Computed values

With PBEsol, we obtain for CuSO4 (I-4) a largest spin moment on one atom of 0.630 μB. Measurements on CuSO4 (Pnma) find an ordered moment of 0.83 μB (for Cu, 4.2 K).
Calculations on NdH2O2Cl (P21/m) with PBEsol+U+SOC yield a largest spin moment on one atom of 2.806 μB and a largest orbital moment on one atom, in size of 1.516 μB.
With r2SCAN, we obtain for Rb2CoNi2S4 (Fmmm) a largest spin moment on one atom of 1.069 μB.
Calculations on the (11-20) surface of TlCrVI6 (P312) (14.2 Å film) with PBEsol yield a largest spin moment on one atom of 3.471 μB.
Calculations on FeHgO (C2/m) (spins ferromagnetic) with HSE06 yield a largest spin moment on one atom of 3.503 μB.
With r2SCAN+rVV10, we obtain for YFeF6 (Fm-3m) a largest spin moment on one atom of 4.205 μB.
Calculations on Sr8Zn6SF27 (P-6) with r2SCAN yield a largest spin moment on one atom of 0.591 μB.
Calculations on the (100) surface of AgNiO2 (C2/m) (15.6 Å film) with HSE06 yield a largest spin moment on one atom of 0.895 μB.
With PBEsol+SOC, we obtain for CsGdO2 (P63/mmc) a largest spin moment on one atom of 6.729 μB and a largest orbital moment on one atom, in size of 0.020 μB.
With r2SCAN, we obtain for ordered Ta0.75Nb0.25Co2Ga (Pm-3m) (spins alternating (001) planes) a largest spin moment on one atom of 0.880 μB.
With PBEsol, we obtain for the PbCuF4 (010) surface (C2/m) (5.7 Å film) a largest spin moment on one atom of 0.684 μB.
Calculations on neutral V(P) in TaPO5 (P4/nmm) (28-atom cell) with DD-RSH-CAM (remark: doubtful: differences from other cells or methods may come from unequal k-meshes, smearings or other settings) yield a largest spin moment on one atom of 1.173 μB.